| Crystal | Space group | System | Method | Unpaired-spin count for q = +1 | Unpaired-spin count for q = 0 |
|---|---|---|---|---|---|
| ordered Ba0.5Sr0.5AgTeF | #99 | V_{F} defect | r2SCAN with HSE06 band edges | 0.00 | 1 |